Simulation summary

hybrid DFT (HSE06) gives Br2CoF2K2 (C2/m) a conventional cell volume of 326.8 Å³ and a number of atoms in the cell of 14.
DFT (r2SCAN) predicts that BiCu5Y12 (Immm) has a unit-cell volume (36 atoms) of 945.4 Å³.
DFT (LDA) gives ordered TiGa0.5Al0.5 (Fm-3m) a unit-cell volume (16 atoms) of 240.5 Å³.
DFT (r2SCAN) predicts that NSc (P63/mmc) has a cell volume V (Z = 2) of 54.00 Å³.
DFT (LDA) predicts that B2GeMgO6 (R-3) has a volume of the conventional unit cell (hexagonal axes, Z = 3) of 255.5 Å³.
rev-vdW-DF2 gives AgK2Sb (Cmcm) a volume of the conventional unit cell (16 atoms) of 538.3 Å³ and a volume per atom of 33.65 Å³.
HSE06+D3 predicts that AsNaO4Zn (P63) has a unit cell volume (Z = 6) of 569.5 Å³.
r²SCAN+D3(BJ) predicts that HfSSnTe3 (Pm) has a unit-cell volume of 183.9 Å³ and a number of atoms in the cell of 6.